Calculated properties

## GeSbTe3 (space group #148)
r2SCAN + spin-orbit coupling results
remark: The undoped crystal's own electrons and holes change the coefficient by 10 μV/K or more up to 10¹⁸ per cm³ at 300 K, up to 10¹⁹ at 600 K and up to 10²⁰ at 900 K, and the second set's often at heavier doping and lower temperature too. Those values, of which some even have their sign reversed, hang on the gap, and on giving electrons and holes the same relaxation time. r2SCAN usually makes a gap too narrow. HSE06 gives these bands a gap of 0.34 eV
undoped electrical conductivity over relaxation time along the a axis at 300 K: 0.021 ×10¹⁸ per Ω m s
undoped electrical conductivity over relaxation time along the a axis at 600 K: 0.50 ×10¹⁸ per Ω m s
undoped electrical conductivity over relaxation time along the a axis at 900 K: 1.9 ×10¹⁸ per Ω m s
ratio of c-axis electrical conductivity to relaxation time at 300 K without doping: 0.011 ×10¹⁸ per Ω m s
ratio of c-axis electrical conductivity to relaxation time at 600 K without doping: 0.22 ×10¹⁸ per Ω m s
ratio of c-axis electrical conductivity to relaxation time at 900 K without doping: 0.92 ×10¹⁸ per Ω m s